DFT results

| Formula | Symmetry | Case | experiment | Functional | Remark | Result |
|---|---|---|---|---|---|---|
| MoS2 (molybdenum disulfide) | P-6m2, no. 187 | - | - | r2SCAN with spin–orbit coupling | - | σ_a/τ (undoped, 900 K) 0.0037 ×10¹⁸ per Ω m s; undoped electrical conductivity over relaxation time along the c axis at 900 K 0.0026 ×10¹⁸ per Ω m s |
| rock-salt titanium carbide | Fm-3m, no. 225 | (110) facet, top layer half a layer of TiC, then TiC | TiC (Fm-3m): mean surface energy 1.19 J/m² (polycrystal) | r²SCAN | - | γ_surf 2.83 J/m2 |
| RaGdB12 | P4/mmm, no. 123 | - | - | r²SCAN | - | nearest-neighbour B–B distance 1.64 Å; first-neighbor distance r(Gd–B) 3.05 Å; first-neighbor distance r(Ra–B) 3.10 Å |
| β-Ga2O3(001) with a NbCrN overlayer | - | - | - | r2SCAN with HSE06 band edges | this method failed its lab check | barrier height Φ_Bn 0.28 eV; barrier height Φ_Bp 3.91 eV |
| Rb4PdPtAs2 | C2/m, no. 12 | - | - | r2SCAN+rVV10 | - | magnetic moment at the Pd site 0.10 Bohr magnetons; magnetic moment at the Pt site 0.22 Bohr magnetons; magnetic moment at the As site 0.11 Bohr magnetons |
| LaTiAg6 | C2/m, no. 12 | - | - | r²SCAN | - | density 8.71 g cm⁻³; formation energy with respect to competing phases 35 meV per atom; cohesion energy 3.35 eV/atom; D(E_F) 0.53 per eV per atom |
| La2Ir3PtGa4 | P-4m2, no. 115 | - | - | r²SCAN | - | electric field gradient V_zz at La 3.51 ×10²¹ V/m²; η_Q(La) 0.30; unsigned quadrupole coupling constant (QCC) of La 17.5 MHz; highest La NQR frequency 3.71 MHz |
| Sb2(HPO3)3 | P-1 | - | - | r²SCAN | - | single-crystal elastic constant C44 13.6 GPa; single-crystal elastic constant C55 11.4 GPa; single-crystal elastic constant C66 16.5 GPa; single-crystal elastic constant C14 -4.2 GPa; single-crystal elastic constant C15 6.2 GPa; single-crystal elastic constant C16 -1.6 GPa |
| HfTiMoPt | F-43m, no. 216 | - | - | r²SCAN | metallic, and in good metals electrons carry most of the heat | bulk/shear modulus ratio 2.20; longitudinal wave speed c_L 4.93 km s⁻¹; shear-wave speed c_s 2.63 km s⁻¹; Debye-averaged speed of sound 2.93 km s⁻¹; Debye temp. 342 K; amorphous limit of the lattice thermal conductivity 0.87 W/mK |
| LaMn2Ir3 | P6/mmm | - | - | r²SCAN | - | reflectance at 450 nm 55 %; reflectance at 550 nm 62 %; reflectance at 633 nm 63 %; reflectance at 650 nm 64 % |
| ordered In0.5Al0.5P | P-4m2, no. 115 | electrons | - | HSE06 with spin–orbit coupling | - | Seebeck coefficient (1e+18 cm⁻³ doping, 300 K) -414 μV K⁻¹; Seebeck coefficient (1e+19 cm⁻³ doping, 300 K) -232 μV K⁻¹; Seebeck coefficient (1e+20 cm⁻³ doping, 300 K) -108 μV K⁻¹; Seebeck coefficient (1e+21 cm⁻³ doping, 300 K) -39 μV K⁻¹ |
| Ti2Mo2Ru | I4/mmm, no. 139 | (001) facet, top layer Ti, then Ru and, on the other side, top layer Mo, then Mo | - | r²SCAN | - | mean E_surf 2.93 J/m2; mean direction-averaged surface stress (tensile positive) 1.8 N/m |
| Zn3(HPO4)(SeO3)2·H2O | P-1, no. 2 | - | - | r²SCAN | - | theoretical E_g 4.81 eV |
| Co2Si3 | P-4c2, no. 116 | - | - | r2SCAN, from the optical spectrum | - | intraband plasma energy ħω_p 3.53 eV |
| BiMg2MnO6 | Cmcm, no. 63 | - | - | r2SCAN+U | - | formation energy -2.04 eV/atom |
| Li2MnGeSe4 | I-42m | - | - | r²SCAN | - | average volume per atom 23.8 Å³/atom |
| SmCo4B4 | P42/n, no. 86 | - | - | r²SCAN | - | nearest-neighbour B–B distance 1.78 Å; first-neighbor distance r(Co–B) 1.97 Å; first-neighbor distance r(Sm–B) 2.78 Å |
| Au2Zn7 | P-3m1, no. 164 | - | - | r²SCAN | - | DOS at E_F with SOC 0.19 per eV per atom |
| InSbSe | Pm, no. 6 | - | - | r2SCAN+rVV10 shifted to the HSE06 gap | - | theoretical excess of the optical onset over the energy gap 0.44 eV; direct-transition absorption onset at α = 10 × 10⁴ cm⁻¹ 2.47 eV; 589 nm absorption coefficient due to k-conserving transitions 2.1 per μm; ideal PCE at 0.5 μm absorber thickness (direct transitions only) 18.9 % |
| MgGeTeO6 | P-31c, no. 163 | T = 300 K | - | r²SCAN | - | median group velocity v_g of the heat carriers in the direction of maximum thermal conductivity 3.1 km s⁻¹; median lifetime of heat-carrying phonons along the direction of highest thermal conductivity 10 ps |
| C6H18N4O6 | P21/c, no. 14 | - | - | r2SCAN+rVV10 | - | first-neighbor distance r(H–N) 1.03 Å; first-neighbor distance r(C–H) 1.09 Å; first-neighbor distance r(O–N) 1.25 Å |
| VO3 | C2/m | - | - | r2SCAN+rVV10 | - | vibrational Helmholtz free energy at 50 K 77 meV per atom; vibrational Helmholtz free energy at 100 K 74 meV per atom; vibrational Helmholtz free energy at 200 K 63 meV per atom; vibrational Helmholtz free energy at 298 K 45 meV per atom; vibrational Helmholtz free energy at 600 K -46 meV per atom; vibrational Helmholtz free energy at 1000 K -219 meV per atom |
| InAlAs2(001) with a PtSi overlayer | - | - | - | r²SCAN | - | interfacial energy σ 0.70 J/m2 |
| YSc3O6 | P21/m, no. 11 | neutral O vacancy, Wyckoff position 2e at (0.47, 0.25, 0.1), O-rich limit | - | r²SCAN | - | formation energy 6.65 eV |